Calculated properties

## film of TiIr3(100) [Pm-3m] on Tb2O2Te(102) [I4/mmm]
r2SCAN+rVV10 results
shortest film–substrate distance: 1.97 Å
dipole-induced potential shift at the interface: 2.19 eV